Ge₂C [I4̄m2]; WC; unit cell volume (12 atoms) 181.6 Å³; volume per atom 15.13 Å³
Ti₄Nb₂C₃N₃ [Pm]; PET-MAD-S 1.6 (machine-learned potential); unit cell volume 123.6 Å³; number of atoms in the cell 12
MnCu₂Zn [P4/mmm]; r²SCAN; unit cell volume 51.52 Å³; number of atoms in the cell 4; volume per atom 12.88 Å³
Li₂Se [Pnma]; r²SCAN; unit cell volume 201.0 Å³; number of atoms in the cell 12
Pd₂Ag₅ [C2/c]; PET-OMat-S (machine-learned potential); unit cell volume (28 atoms) 476.6 Å³; volume per atom 17.02 Å³
TaW₂Sn [Ama2]; r2SCAN-L; unit cell volume (Z = 4) 278.0 Å³; volume per atom 17.38 Å³
B-type Sc2O3 [C2/m]; rigid-ion Morse (force field); unit cell volume (Z = 6) 347.5 Å³; volume per atom 11.58 Å³
Sn₃SiO₈ [C2]; PBEsol; unit cell volume (24 atoms) 509.8 Å³
Zr₂Sn [I4/mcm]; HISS; unit cell volume 271.4 Å³; number of formula units Z 4
Na₄BaSr₃As₄ [P4̄3m]; PBEsol; unit cell volume 374.2 Å³; number of atoms in the cell 12
MoO₂Cl₂ [Fmm2]; vdW-DF3-opt2; unit cell volume 414.8 Å³; number of atoms in the cell 20
Rb₂CuP [Cmcm]; HSE06; unit cell volume 477.0 Å³; number of atoms in the cell 16